Simulation summary

We ran r²SCAN on MgAg₆Ga₅ (space group C2/m, monoclinic) and found that its unscreened plasma energy of free electrons is 7.15 eV, its least unscreened plasma energy over polarisations is 6.37 eV, its lowest plasmon is 10.01 eV, its plasmonic quality −ε1/ε2 at 633 nm is 1.4, its sunlight absorbed by an opaque piece is 17 % and its daylight through a 10 nm film is 20 %.

When Mn₅C₂ (space group C2/c, monoclinic) is calculated with r²SCAN, the mean on site force constant (Mn) is 181 N/m and the mean on site force constant (C) is 160 N/m.

We ran r²SCAN on CaCu₄Al (space group Cmmm, orthorhombic) and found that its bulk modulus is 98 GPa.

When Li₄MnGeO₆ (space group C2, monoclinic) is calculated with r2SCAN+U shifted to the HSE06 gap, the refractive index at 589 nm (perpendicular to the ab plane) is 1.99, the refractive index at 589 nm (nearly perpendicular to the ac plane) is 2.10 and the refractive index at 589 nm (at 6° from a) is 2.11.

When Cs₂BiCuBr₆ (space group Fm3̄m, cubic) is calculated with r2SCAN+rVV10, the electrons per atom (filled shells, Cs 5p) is 6.0, the band centre from the valence band top (filled shells, Cs 5p) is -8.32 eV, the electrons per atom (filled shells, Bi 6s) is 2.0, the band centre from the valence band top (filled shells, Bi 6s) is -10.83 eV, the electrons per atom (filled shells, Bi 6p) is 2.1 and the electrons per atom (filled shells, Cu 3d) is 9.8.

We ran r²SCAN on D022 VAl3 (space group I4/mmm) (+2% biaxial strain in the (110) plane, other dimensions held) and found that its calculated band gap is 0.00 eV.

When an Al_As center in zinc-blende aluminium arsenide (optimal growth conditions for forming the defect) is calculated with r2SCAN with HSE06 band edges, the formation energy with Fermi level at valence band top (charge +2) is 2.19 eV, the formation energy with Fermi level at valence band top (charge +1) is 2.38 eV, the formation energy with Fermi level at valence band top (charge 0) is 3.10 eV, the formation energy with Fermi level at valence band top (charge -1) is 4.17 eV and the formation energy with Fermi level at valence band top (charge -2) is 6.00 eV.

When Co₄Ga₃Sn (space group R3̄m, rhombohedral) is calculated with r²SCAN, the states at Fermi level with spin-orbit coupling is 0.28 per eV per atom.

When Cs₁₈CrAs₁₄O₄I₁₀ (space group P1, triclinic) is calculated with r2SCAN+rVV10, the density is 4.26 g/cm³, the energy above competing phases is 48 meV/atom and the cohesive energy is 3.11 eV/atom.

When Zr₃VC₃N (space group R3m, rhombohedral) is calculated with WC, the density of states within about 0.2 eV of the Fermi level is 0.235 states/eV per atom.

When Zr₃Co₂PdAl₃ (space group P6̄2m, hexagonal) is calculated with r²SCAN, the bulk modulus is 140 GPa.

When LiRuF₆ (space group P312, trigonal) ((112̄0) plane strained biaxially by +3%) is calculated with CHGNet 0.3.0 (machine-learned potential), the lowest optical phonon at the zone centre (negative if imaginary) is 77.90 cm⁻¹.

We ran r2SCAN+U on AlCrW₂O₈ (space group P2/c, monoclinic) and found that its hole mass (at 21° from the normal to the bc plane) is 10 m_e, its hole mass (along b) is 19 m_e and its hole mass (at 2° from [10−1]) is 28 m_e.

When Al on Si's site next to a vacancy of Si in 4H-SiC (space group P63mc) is calculated with HSE (remark: Al_Si–v_Si(0) can rearrange into a lower defect; Al_Si–v_Si can rearrange into a lower defect), the net spin moment (charge 0) is 1 μB.

We ran r2SCAN+rVV10 on CH₅FO₄PSc (space group P2₁2₁2₁, orthorhombic) and found that its rms displacement at 298 K (C, a) is 0.172 Å, its rms displacement at 298 K (C, b) is 0.119 Å, its rms displacement at 298 K (C, c) is 0.139 Å, its rms displacement at 298 K (P, a) is 0.104 Å, its rms displacement at 298 K (P, b) is 0.092 Å and its rms displacement at 298 K (P, c) is 0.096 Å.

We ran r2SCAN+rVV10 with HSE06 band edges on cubic Rb₂Te(110) covered by tetragonal PbTiO₃(100) and found that its valence offset (film less substrate) is -1.26 eV and its conduction offset (film less substrate) is -0.92 eV.

When S on In's site in Bi4In2S9 (space group P-3c1) is calculated with r2SCAN+rVV10 with HSE06 band edges, the transition level above valence band (+1/-1) is 0.45 eV and the transition level below conduction band (+1/-1) is 0.81 eV.

We ran r2SCAN+U on Cs2UCl2F4 (space group C2/m) and found that its site moments (U) is 1.63 μB.

We ran r2SCAN+rVV10 on C₂H₆CsNO₄S₂ (space group P2₁/c, monoclinic) and found that its mean electron effective mass is 0.57 m_e.

When Ti₃Nb₂C₄ (space group C2/m, monoclinic) is calculated with r²SCAN, the shear modulus is 149 GPa and the Young's modulus is 365 GPa.

We ran r2SCAN and r2SCAN+rVV10 on tungsten sulfide selenide (WSeS) (space group P3̄m1, trigonal) and found that its electronic permittivity is 11.3, its ionic permittivity is 0.08, its refractive index is 3.36, its birefringence is 1.314, its reflectance below the gap is 0.293 and its electronic polarisability is 10.7 Å³ per formula unit.

When a Li_Mg center in MgYAlGe₂ (space group P3m1, trigonal) (with 25% lithium) is calculated with GGA-PBEsol, the density of states within about 0.4 eV of the Fermi level is 0.219 states/eV per atom.

We ran r²SCAN on InAlP2 (space group I-42d) and found that its vibrational free energy (50 K) is 47 meV/atom, its vibrational free energy (100 K) is 45 meV/atom, its vibrational free energy (200 K) is 31 meV/atom, its vibrational free energy (298 K) is 9 meV/atom, its vibrational free energy (600 K) is -100 meV/atom and its vibrational free energy (1000 K) is -301 meV/atom.

We ran HSE12 on a (101̄0) slab of Ta₂RuN₃ (space group P6̄2m, hexagonal) (4.4 Å thick) and found that its work function is 4.70 eV.

When Y₂Cu₃AuGe₄ (space group P4̄m2, tetragonal) is calculated with r²SCAN, the permittivity at 633 nm (ε1) is -0.95 and the permittivity at 633 nm (ε2) is 20.

When P on S's site in Be2SeS (space group I-42d) (in the growth that favours it most) is calculated with r2SCAN with HSE06 band edges, the formation energy with Fermi level at valence band top (charge +3) is 2.06 eV, the formation energy with Fermi level at valence band top (charge +2) is 1.57 eV, the formation energy with Fermi level at valence band top (charge +1) is 1.12 eV, the formation energy with Fermi level at valence band top (charge 0) is 1.28 eV and the formation energy with Fermi level at valence band top (charge -1) is 2.48 eV.

When CH₅ClNO₃PZn (space group P2₁/c, monoclinic) is calculated with r2SCAN+rVV10 and r2SCAN, the electron Frohlich coupling is 3.13, the electron polaron binding is 143 meV, the electron polaron mass is 1.4 m_e and the mean longitudinal polar phonon is 44 meV.

When a Hᵢ center in calcium diazide (Ca(N₃)₂) (space group Fddd, orthorhombic) (reservoirs: phases into which the host would decompose) is calculated with r2SCAN with HSE06 band edges, the formation energy with Fermi level at valence band top (charge +1) is -0.26 eV, the formation energy with Fermi level at valence band top (charge 0) is 1.86 eV and the formation energy with Fermi level at valence band top (charge -1) is 5.12 eV.

We ran r²SCAN on Sr2IrAuAl4 (space group Amm2) and found that its elastic constant (C44) is 24.0 GPa, its elastic constant (C55) is 29.4 GPa and its elastic constant (C66) is 64.4 GPa.

We ran r2SCAN+rVV10 on ordered SnTe₀.₅S₁.₅ (space group C2/m, monoclinic) and found that its shear modulus is 19.2 GPa, its Young's modulus is 47.8 GPa, its Poisson ratio is 0.25, its density is 4.97 g/cm³, its hydrostatic bulk modulus is 22.8 GPa and its universal anisotropy index is 4.6.

When Mg₄Au₃ (space group R3̄m, rhombohedral) is calculated with r²SCAN, the resistivity times mean free path along worst axis is 23.9 ×10⁻¹⁶ Ω m².

When wurtzite gallium monophosphide ((101̄0) plane strained biaxially by +2.4%) is calculated with r²SCAN, the energy relative to the unstrained cell is 13.47 meV/atom and the mean in-plane stress, positive in tension is 4.394 GPa.